DFT results

Compound & Space group & Functional & Remark & Net moment [μB/atom] \\
\hline
Ag2CuF4 & Cmce, No. 64 & r²SCAN & - & 0.0 \\
Ti7Fe9Al2 & R-3m, No. 166 & r²SCAN & - & 0.6 \\
KZr2(AsO4)3 & R-3c, No. 167 & r2SCAN+rVV10 & - & 0.0 \\
HgZnO2 & P42/mmc & r2SCAN+rVV10 & - & 0.0 \\
KBO2 & Pnma, No. 62 & r²SCAN & - & 0.0 \\
NaBa3N & Pm-3m, No. 221 & r²SCAN & - & 0.0 \\
Cs2Hf(BO3)2 & R-3m, No. 166 & r2SCAN+rVV10 & - & 0.0 \\
AlP & Aem2, No. 39 & r2SCANh & - & 0.0 \\
NiMnVO4 & Imma, No. 74 & r2SCAN+U & - & 0.0 \\
CaNi4In & F-43m, No. 216 & r²SCAN & the magnetic order is undecided & 0.1 \\
Fr4TlIBr4 & R3m, No. 160 & r²SCAN & - & 0.0 \\
Dy2MgO2Cl4 & P-3m1, No. 164 & r2SCAN+rVV10 & 4f moments left out & 0.0 \\
Ba2CaWO6 & I4/m & r2SCAN+rVV10 & - & 0.0 \\
Na2MnCoAs2 & P-4m2, No. 115 & GGA-PBE & doubtful & 0.3 \\
NbRh2Be & P4/mmm, No. 123 & r²SCAN & - & 0.0 \\
MoIr2B2 & P63/mmc & r²SCAN & - & 0.0 \\
Ra(N3)2 & P21/m, No. 11 & r²SCAN & - & 0.0 \\
LaF3 & P63/mmc & r²SCAN & - & 0.0 \\
Cs2Lu2Sn3O10 & Cmcm, No. 63 & r²SCAN & - & 0.0 \\
TlRu(SO4)2 & C2/m, No. 12 & HSE & - & 0.0 \\
NaVN2 & P41212, No. 92 & r²SCAN & - & 0.0 \\
CaGeP2S6 & P21 & r2SCAN+rVV10 & - & 0.0 \\
LiNiSb2 & P-3m1, No. 164 & r²SCAN & - & 0.0 \\
HfZr2N3 & P-3m1 & r²SCAN & - & 0.0 \\